With DFT-HSE06, we obtain for Pd3Cu (P63/mmc) a volume of the conventional unit cell of 114.3 Å³, a number of formula units Z of 2 and a volume per atom of 14.28 Å³.